Simulation summary

Task: estimate the r²SCAN result for As2 La1 Ni2 in No. 139.
Answer: ratio of the second-greatest to the greatest of the three principal plasma energies 0.88, share of sunlight that a flat surface absorbs 45 %, transmittance of daylight through a film 10 nm thick 37 %, plasmonic quality −ε1/ε2 at 633 nm 0.05, reflectance at 633 nm 53 % and contrast of the reflectance between polarisations at 633 nm 24 points

Q: What does r²SCAN give for Si1 Ti3 in No. 194?
A: The ratio of the second-greatest to the greatest of the three principal plasma energies is 0.72, the share of sunlight that a flat surface absorbs is 41 %, the transmittance of daylight through a film 200 nm thick is 0.00 %, the plasmonic quality −ε1/ε2 at 555 nm is 0.07, the reflectance at 555 nm is 58 % and the contrast of the reflectance between polarisations at 555 nm is 2 points.

Task: estimate the r²SCAN result for IrTe2 in P2/m.
Answer: ratio of the second-greatest to the greatest of the three principal plasma energies 0.58, share of sunlight that a flat surface absorbs 50 %, plasmonic quality −ε1/ε2 at 1550 nm 0.00, reflectance at 1550 nm 55 % and contrast of the reflectance between polarisations at 1550 nm 27 points

Q: What does r²SCAN give for Br6 Sb2 Sc6 Se1 in No. 162?
A: The ratio of the second-greatest to the greatest of the three principal plasma energies is 1, the share of sunlight that a flat surface absorbs is 66 %, the transmittance of daylight through a film 200 nm thick is 7 %, the plasmonic quality −ε1/ε2 at 555 nm is 0.00, the reflectance at 555 nm is 18 % and the contrast of the reflectance between polarisations at 555 nm is 13 points.

Q: What does r²SCAN give for C1 La1 in No. 139?
A: The ratio of the second-greatest to the greatest of the three principal plasma energies is 1, the share of sunlight that a flat surface absorbs is 45 %, the transmittance of daylight through a film 10 nm thick is 58 %, the plasmonic quality −ε1/ε2 at 633 nm is 0.79, the reflectance at 633 nm is 54 % and the contrast of the reflectance between polarisations at 633 nm is 51 points.

Task: estimate the r²SCAN result for Ir1 Zr1 in No. 63.
Answer: ratio of the second-greatest to the greatest of the three principal plasma energies 0.66, share of sunlight that a flat surface absorbs 44 %, transmittance of daylight through a film 10 nm thick 21 %, plasmonic quality −ε1/ε2 at 633 nm 0.00, reflectance at 633 nm 53 % and contrast of the reflectance between polarisations at 633 nm 5 points

Q: What does r²SCAN give for Li2MgGa4 in P63/mmc?
A: The ratio of the second-greatest to the greatest of the three principal plasma energies is 1, the share of sunlight that a flat surface absorbs is 39 %, the transmittance of daylight through a film 10 nm thick is 7 %, the plasmonic quality −ε1/ε2 at 300 nm is 1.43, the reflectance at 300 nm is 75 % and the contrast of the reflectance between polarisations at 300 nm is 5 points.

Task: estimate the r²SCAN result for C3 U2 V2 in No. 12.
Answer: ratio of the second-greatest to the greatest of the three principal plasma energies 0.77, share of sunlight that a flat surface absorbs 44 %, transmittance of daylight through a film 10 nm thick 23 %, plasmonic quality −ε1/ε2 at 633 nm 0.00, reflectance at 633 nm 53 % and contrast of the reflectance between polarisations at 633 nm 4 points

Task: estimate the r²SCAN result for Re1 Ti2 in No. 164.
Answer: ratio of the second-greatest to the greatest of the three principal plasma energies 0.62, share of sunlight that a flat surface absorbs 41 %, transmittance of daylight through a film 200 nm thick 0.00 %, plasmonic quality −ε1/ε2 at 555 nm 0.00, reflectance at 555 nm 54 % and contrast of the reflectance between polarisations at 555 nm 6 points